Experimentally, unstrained MoB (phase not stated) has a Sommerfeld coefficient of 2.32 mJ/(mol K²).
Q: What does PBEsol+DMFT give for orthorhombic molybdenum monoboride (MoB) (-1.6% [010] uniaxial strain)?
A: The Sommerfeld coefficient is 2.316 mJ/(mol K²).

Task: estimate the PBEsol+DMFT result for Ti<sub>4</sub>N<sub>2</sub>AsSb (P-6m2).
Answer: Sommerfeld coefficient 12.824 mJ/(mol K²)

Q: What does r2SCAN give for hexagonal YGaO<sub>3</sub> (P6<sub>3</sub>cm)?
A: The constant-volume heat capacity at 50 K is 10.5 J/(mol K), the constant-volume heat capacity at 100 K is 36.0 J/(mol K), the constant-volume heat capacity at 200 K is 76.5 J/(mol K), the constant-volume heat capacity at 298 K is 97.0 J/(mol K), the constant-volume heat capacity at 600 K is 116.5 J/(mol K) and the constant-volume heat capacity at 1000 K is 121.5 J/(mol K).

Task: estimate the PBEsol+DMFT result for Mo<sub>2</sub>GaC (P-6m2).
Answer: Sommerfeld coefficient 5.896 mJ/(mol K²)

Q: What does r2SCAN give for Ta2Nb3In (P4/mmm)?
A: The energy above hull (E<sub>hull</sub>) is 29 meV atom⁻¹, the E<sub>coh</sub> per atom is 6.30 eV per atom, the D(E<sub>F</sub>) is 0.77 per eV per atom, the bare electronic specific heat coefficient γ is 10.92 mJ/(mol K²), the volumetric mass density is 11.27 g/cc and the formation energy per atom including spin-orbit coupling is -0.035 eV per atom.

Measurements on Fe (phase not stated) find a Sommerfeld coefficient of 5 mJ/(mol K²) (1 to 20 K).
Task: estimate the PBEsol+DMFT result for elemental iron (Fe) (Fm-3m).
Answer: Sommerfeld coefficient 7.308 mJ/(mol K²)

Q: What does PBEsol+DMFT give for W2Co3Al (Cmmm) (on the lattice of Ti2Co3Al)?
A: The Sommerfeld coefficient is 40.998 mJ/(mol K²).

Q: What does PET-OMat, harmonic, at constant volume, on a structure that the potential relaxed and DFT didn't give for CaNiIn<sub>2</sub>O<sub>5</sub> (C2/m)?
A: The constant-volume heat capacity C<sub>V</sub> at 298 K (MLIP, harmonic approximation) is 187.2 J/(mol K).

Q: What does r²SCAN+rVV10 give for Ba<sub>3</sub>Bi (P2<sub>1</sub>/m)?
A: The energy above hull (E<sub>hull</sub>) is 90 meV atom⁻¹, the E<sub>coh</sub> per atom is 2.99 eV per atom, the D(E<sub>F</sub>) is 0.32 per eV per atom, the bare electronic specific heat coefficient γ is 3.04 mJ/(mol K²), the volumetric mass density is 4.89 g/cc and the formation energy per atom including spin-orbit coupling is -0.672 eV per atom.

Task: estimate the r2SCAN result for TiMo<sub>5</sub>Si<sub>2</sub> (P-4m2).
Answer: energy above hull (E<sub>hull</sub>) 0.0 meV atom⁻¹, E<sub>coh</sub> per atom 5.71 eV per atom, D(E<sub>F</sub>) 0.43 per eV per atom, bare electronic specific heat coefficient γ 8.16 mJ/(mol K²) and volumetric mass density 8.32 g/cc

Q: What does PBEsol+DMFT give for Ti6As (P-31m)?
A: The Sommerfeld coefficient is 9.702 mJ/(mol K²).

Q: What does r2SCAN give for Ag<sub>3</sub>Hf<sub>2</sub>F<sub>14</sub> (P-1)?
A: The constant-volume heat capacity at 50 K is 116 J/(mol K), the constant-volume heat capacity at 100 K is 232 J/(mol K), the constant-volume heat capacity at 200 K is 355 J/(mol K), the constant-volume heat capacity at 298 K is 408 J/(mol K), the constant-volume heat capacity at 600 K is 454 J/(mol K) and the constant-volume heat capacity at 1000 K is 467 J/(mol K).

Task: estimate the r2SCAN result for Ti<sub>2</sub>NbNi<sub>2</sub>Zn<sub>2</sub> (R-3m).
Answer: energy above hull (E<sub>hull</sub>) 120 meV atom⁻¹, E<sub>coh</sub> per atom 4.22 eV per atom, D(E<sub>F</sub>) 0.64 per eV per atom, bare electronic specific heat coefficient γ 10.57 mJ/(mol K²) and volumetric mass density 7.14 g/cc

Task: estimate the r2SCAN result for Sr<sub>2</sub>Pd<sub>6</sub>Ge (P-3m1).
Answer: energy above hull (E<sub>hull</sub>) 51 meV atom⁻¹, E<sub>coh</sub> per atom 4.15 eV per atom, D(E<sub>F</sub>) 0.28 per eV per atom, bare electronic specific heat coefficient γ 5.94 mJ/(mol K²) and volumetric mass density 8.60 g/cc

Task: estimate the r2SCAN result for Mn<sub>2</sub>Ni<sub>2</sub>IrPtAl<sub>2</sub> (P-4m2).
Answer: energy above hull (E<sub>hull</sub>) 26 meV atom⁻¹, E<sub>coh</sub> per atom 5.14 eV per atom, D(E<sub>F</sub>) 0.45 per eV per atom, bare electronic specific heat coefficient γ 8.40 mJ/(mol K²), volumetric mass density 10.47 g/cc and formation energy per atom including spin-orbit coupling -0.665 eV per atom

In the lab, InN (P63mc) shows a heat capacity of 41.7 J/(mol K) (298 K). In the lab, InN (hexagonal, P63mc) shows a standard entropy of 43.5 J/(mol K) (298 K). In the lab, InN (wurtzite, P63mc) shows a linear thermal expansion coefficient of 3.8 10⁻⁶/K (298 K).
Task: estimate the r2SCAN result for rock salt indium(III) nitride (InN) (Fm-3m).
Answer: average linear thermal expansion coefficient at 300 K 10.19 ppm/K, Gruneisen gamma at 300 K 2.067, C<sub>p</sub>(300 K) 42.76 J/(mol K) and standard entropy at 298.15 K 46.70 J/(mol K)